Calculations on intermetallic MgTa₅Ir₆ in Immm with r²SCAN yield an EFG tensor eigenvalue V_zz for Mg of -0.68 ×10²¹ V/m², an electric field gradient asymmetry η at the magnesium nucleus of 0.09, a Mg quadrupolar coupling constant C_Q (absolute value) of 3.26 MHz and a Mg NQR frequency ν_NQR (highest line) of 0.976 MHz.